- MgAlB4 [P6/mmm]: r2SCAN+rVV10 rigidity modulus 144 GPa, elastic modulus (E) 341 GPa
- TaNb6W [P4/mmm, tetragonal]: r2SCAN rigidity modulus 33.7 GPa, elastic modulus (E) 95.6 GPa, Poisson's coefficient ν 0.42, calculated density 10.8 g cm⁻³, incompressibility K 192 GPa, universal anisotropy index (5G_V/GR + KV/KR − 6) 1.4